Computed values

Within PET-OMat-S (machine-learned potential), hafnium chromium silicide (Hf2CrSi2) [C2/m, no. 12] is found to have a cell volume (Z = 4) of 325.8 Å³ and a volume per atom of 16.29 Å³.